Calculated properties

r²SCAN gives Ag3Cd [I4/mmm] a unit cell volume (8 atoms) of 143.4 Å³.

GGA-PBE predicts that Gd₂ReB₆ [Pmma, orthorhombic] has a unit cell volume of 198.5 Å³ and a number of atoms in the cell of 18.

r2SCAN+rVV10 predicts that Ba₅LaTe₆ [C2/m, monoclinic] has a cell volume V (24 atoms) of 984.7 Å³ and a volume per atom of 41.03 Å³.

HSE06 gives Cu4O3 [I41/amd] a cell volume (28 atoms) of 336.6 Å³.